Computed values

Calculations on tetragonal intermetallic CoNi8 (I4/mmm, #139) with r2SCAN yield a density of 9.27 g cm⁻³, an energy above the lowest-energy combination of other phases of -2 meV per atom, a cohesive energy (E_coh) of 4.65 eV/atom and a N(EF) of 0.81 per eV per atom. Calculations on monoclinic RbInSb2As2 (C2, #5) (temperature: 300) with Boltzmann equation in PET-MAD, on a structure that the potential relaxed and DFT didn't yield a coherence (tunnelling) conductivity normalised to total κL at 300 K (BTE, MLIP force constants) of 2.79 %, a MLIP-BTE ratio of four-phonon to total scattering for heat-conducting modes at T = 300 K of 10.6 %, a phonon mean free path at 50% cumulative lattice thermal conductivity at 300 K (BTE, machine-learning potential) of 24.5 nm, an a-axis lattice thermal conductivity at 300 K (BTE, machine-learned potential) of 2.26 W/m-K, a bb component of the lattice thermal conductivity tensor at 300 K (BTE with MLIP force constants) of 1.21 W/m-K and a lattice thermal conductivity along [001] at 300 K obtained by solving the BTE with MLIP force constants of 0.70 W/m-K. With HSE06, we obtain for the (11-20) surface of BaZn2F6 (P-31m) (ending in 2 F over F, from the bulk band edges) a valence band maximum below the vacuum level of 9.13 eV. Calculations on trigonal Hf2N2S (P-3m1, #164) with r2SCAN yield an effective longitudinal optical phonon frequency of 60 meV. Calculations on a (1 2 1)-oriented surface of tetragonal intermetallic NiPt4 (I4/m, #87) (NiPt4 termination above NiPt4) with r2SCAN yield a surface formation energy of 1.67 J m-2. Calculations on a neutral K interstitial in KTiPSe5 (P-1) (32-atom cell) with r²SCAN+D3(BJ)-ATM yield a M_tot per cell of 1 Bohr magnetons and a maximum atom-resolved spin moment of 0.456 Bohr magnetons. With r2SCAN, we obtain for tetragonal intermetallic Pd9CuSn2 (P4/mmm, #123) a volume of 15.4 A^3/atom. Calculations on monoclinic ordered SrS0.8Se0.2 (C2/m, #12) with MACE-MPA-0 (machine-learned potential) (remark: without LO-TO splitting) yield a maximum zone-center phonon frequency (no LO-TO splitting) of 221 cm^-1. Calculations on Ti3NbRh4 (Pmma) with r2SCAN yield a partial DOS of Ti 3d states at EF per eV and Ti atom of 1.18, a partial DOS of Nb 4d states at EF per eV and Nb atom of 1.13 and a partial DOS of Rh 4d states at EF per eV and Rh atom of 0.43. With r²SCAN with HSE06 band edges, we obtain for interstitial Bi in Bi2Si3O9 (P63/m) (remark: further charges may be stable) a transition level ε(-/2-) measured from the VBM of 4.66 eV. With r2SCAN, we obtain for hexagonal titanium copper carbide Ti4CuC3 (P63/mmc, #194) an unscreened free-carrier plasma energy ħω_p of 3.13 eV, a minimum unscreened plasma energy over polarizations of 2.52 eV, a lowest bulk plasmon energy of 12.41 eV, an opaque-surface solar absorptance α_sol of 46 %, a light transmittance τv of a 10 nm layer of 26 % and a hyperbolic bandwidth of 0.00 eV. Calculations on orthorhombic cesium sulfide Cs2S5 (P212121, #19) with r²SCAN+rVV10 yield a hole effective mass along b of 4.0 mₑ, a hole effective mass along the a axis of 9.1 mₑ and a hole effective mass along [001] of 11 mₑ.